First-principles data

| compound | symmetry | functional | Eem(Mn²⁺) from r²SCAN+U [eV] |
|---|---|---|---|
| ZnBeSe2 | No. 122 | r2SCAN+U, scaled to measurement | 2.11 |
| Mg6TiO8 | No. 225 | r2SCAN+U, scaled to measurement | 1.72 |
| phenakite-type LiZnAsO4 | - | r2SCAN+U, scaled to measurement | 2.46 |
| Ag2MgP2S6 | No. 15 | r2SCAN+U, scaled to measurement | 1.47 |
| MgCd2Zn2S5 | I-4m2 | r2SCAN+U, scaled to measurement | 2.29 |